DFT results

We ran N12 on MgHgS2 [R-3m] and found that its calculated band gap is 1.69 eV.